Calculated properties

SOGGA gives Pt substituting for Ni (site 1 of 2) in HfTaNi6 (space group P-6m2) (1 in 18) a density of states within about 0.4 eV of the Fermi level of 0.451 states/eV per atom.
r2SCAN+SOC gives mobile holes (h⁺) in TaBiBa2O6 (space group R-3) a Seebeck coefficient at 900 K (doping 1e+18 per cm³) of 661 μV/K, a Seebeck coefficient at 900 K (doping 1e+19 per cm³) of 463 μV/K, a Seebeck coefficient at 900 K (doping 1e+20 per cm³) of 271 μV/K and a Seebeck coefficient at 900 K (doping 1e+21 per cm³) of 114 μV/K.
HSE06 predicts that IrSr3O6 (space group P21/c) has a calculated least direct gap of 2.10 eV.
r2SCAN predicts that Zn2Ga (space group I4/mmm) has a permittivity at 633 nm (ε1) of 9.8 and a permittivity at 633 nm (ε2) of 32.
LDA gives TiTaNiAl5 (space group P2) a density of states within about 0.2 eV of the Fermi level of 0.669 states/eV per atom.
r2SCAN gives Zn6Ag6Ca (space group Immm) an interband ε2 (0.5 eV) of 97, an interband ε2 (0.75 eV) of 76, an interband ε2 (1 eV) of 51, an interband ε2 (1.25 eV) of 40, an interband ε2 (1.5 eV) of 27 and an interband ε2 (2 eV) of 12.
PBEsol predicts that Cu2CdSnSeTe3 (space group Aem2) has a volume of 28 Å³/atom.
r2SCAN predicts that Ir2Zr7Te2 (space group Imm2) has an interband ε2 (3 eV) of 13 and an interband ε2 (5 eV) of 9.9.
r2SCAN+rVV10 gives β-In2CdSe4 (space group I-4) a bulk over shear modulus of 2.07, a longitudinal sound speed of 3.17 km/s, a transverse sound speed of 1.72 km/s, a mean sound speed of 1.92 km/s, a Debye temperature of 187 K and a minimum lattice thermal conductivity of 0.39 W/(m K).
r2SCAN gives GaPt4MgSc2 (space group R-3m) a calculated band gap of 0.0 eV.
r2SCAN+rVV10 and r2SCAN predicts that SnAlInF6 (space group Cm) has an elastic constant (C44) of 15.1 GPa, an elastic constant (C55) of 13.9 GPa, an elastic constant (C66) of 22.7 GPa, an elastic constant (C15) of -0.3 GPa, an elastic constant (C25) of -0.5 GPa and an elastic constant (C35) of 1.2 GPa.
r2SCAN predicts that Sc2MoB6 (space group P6/mmm) has a field gradient Vzz (Sc) of 0.86 ×10²¹ V/m², a field gradient's asymmetry (Sc) of 0.00, a quadrupole coupling size (Sc) of 4.59 MHz, a highest NQR line (Sc) of 0.983 MHz, a field gradient Vzz (Mo) of 8.89 ×10²¹ V/m² and a field gradient's asymmetry (Mo) of 0.00.
r2SCAN with HSE06 band edges gives v_{Ho} in Ho3TbS6 (space group P21/m) (at (0.16, 0.25, 0.58), Wyckoff 2e, for the growth condition that minimizes the defect's E_f) a formation energy with Fermi level at valence band top (charge +1) of 1.43 eV, a formation energy with Fermi level at valence band top (charge 0) of 2.57 eV, a formation energy with Fermi level at valence band top (charge -1) of 3.06 eV and a formation energy with Fermi level at valence band top (charge -3) of 5.20 eV.
HSE06 predicts that B2 AlNi (space group Pm-3m) (remark: doubtful: it includes the strain energy of another functional's geometry) has an energy of formation of -0.7 eV/atom. Measurements on AlNi (Pm-3m) find a formation enthalpy of -28.3 kcal/mol (CsCl type, 298 K).
rev-vdW-DF2 gives AlGa2BSb4 (space group P3m1) (-2% isotropic strain within the (0001) plane) a density of states within about 0.2 eV of the Fermi level of 0.058 states/eV per atom, an energy relative to the unstrained cell of 8.406 meV/atom and a mean in-plane stress, positive in tension of -2.517 GPa.
r2SCAN+rVV10 gives a cubic ZrC(100)/fcc Cu(100) stack, fit 4 a work of separation of 2.24 J/m², a shortest distance across of 2.08 Å and a contact potential of -0.907 eV.
r2SCAN gives Zn6Ba2Si3 (space group P-62m) an elastic constant (C11) of 95.0 GPa, an elastic constant (C12) of 43.0 GPa, an elastic constant (C13) of 31.8 GPa, an elastic constant (C33) of 122 GPa and an elastic constant (C44) of 43.2 GPa.
r2SCAN predicts that PbSb2O6-type CaSb2O6 (space group P-31m) has a shear modulus of 57 GPa and a Young's modulus of 147 GPa.
r2SCAN+SOC predicts that CB electrons in monoclinic AlGaO3 (space group C2/m) has a Seebeck coefficient at 600 K (doping 1e+18 per cm³) of -449 μV/K, a Seebeck coefficient at 600 K (doping 1e+19 per cm³) of -255 μV/K and a Seebeck coefficient at 600 K (doping 1e+20 per cm³) of -95 μV/K.
r2SCAN+U and HSE06 predicts that CoMgSrF6 (space group P-31c) has an electronic permittivity of 2.03, an ionic permittivity of 4.16, a refractive index of 1.43, a birefringence of 0.014, a reflectance below the gap of 0.031 and an electronic polarisability of 7.70 Å³ per formula unit.
r2SCAN gives GaAl2P2As (space group I-4m2) a hole mass (harmonic mean over directions) of 0.283 m_e.
HSE06 predicts that VI2·2H2O (space group P-1) has a sizes of the largest moments within atomic spheres (V) of 2.26 μB.
r2SCAN predicts that Hf2NaN3 (space group Cmcm) has a distance to the next valence band of 0.12 eV.
r2SCAN gives Ni4MgGd (space group F-43m) an elastic constant (C11) of 198 GPa, an elastic constant (C12) of 98.4 GPa and an elastic constant (C44) of 70.1 GPa.